Ag<sub>2</sub>AuPdSn<sub>6</sub> (No. 3) (uniaxial strain ε = +0.8% along [100]) was studied in r²SCAN, where its longest Sn–neighbour distance in the first coordination sphere equals 3.492 Å and its average strain perpendicular to the loading direction equals -0.331 %.

Within r²SCAN+rVV10, Sn2TiTe2Se4 (C2/m) (-2% biaxial strain in the (001) plane) is found to have a longest Sn–neighbour distance in the first coordination sphere of 2.890 Å and an out-of-plane strain ε<sub>⊥</sub> for the (001) orientation of 3.555 %.